First-principles data

According to PET-OMAD-S (machine-learned potential), Cd4SSe3 (space group Pmmm) has a unit cell volume of 173.5 Å³, a number of formula units Z of 1 and a volume per atom of 21.69 Å³.

According to HISS+SOC, CaLaZnNbO6 (space group P1) has a unit cell volume (10 atoms) of 123.0 Å³.